When C10H8Cl2F2N2Pt in P-1 is calculated with r2SCAN+D3(BJ), the maximum first-shell Pt–neighbour separation r_max is 2.011 Å.
We ran r²SCAN on the palladium platinum silicide PdPt3Si4 in P-1 (uniaxial strain ∥ [100]: -4.5%) and found that its maximum first-shell Pt–neighbour separation r_max is 2.975 Å and its average lateral strain is 1.568 %.
We ran r2SCAN+D3(BJ) on PtS2Cl6 in P-1 (pressure: 4 GPa) and found that its maximum first-shell Pt–neighbour separation r_max is 2.295 Å and its volumetric strain is -14.13 %.